Calculated properties

Compound; Functional; Remark; Mass density ρm [g/cc]
a-(Al₂O₃)₀.₇₈(Y₂O₃)₀.₂₂; r²SCAN+rVV10; a learned potential made the glass; 3.61